DFT results

Within r²SCAN+rVV10, TaO2 (P21/c) is found to have an average potential for lithium uptake down to 0.05 V of 0.80 V, a Li storage capacity down to 0.05 V of 503 mAh/g and a volume expansion on discharge to 0.05 V vs. Li metal of 89 %.